Q: What does vdW-DF-C09 give for CoPd3Se6 (R-3)?
A: The cell volume (hexagonal axes) is 573.2 Å³, the number of formula units Z is 3 and the volume per atom is 19.11 Å³.

Q: What does PET-OMat-S (machine-learned potential) give for orthorhombic CoNiFe₂ (Imm2, #44)?
A: The cell volume is 85.00 Å³, the number of atoms in the cell is 8 and the volume per atom is 10.63 Å³.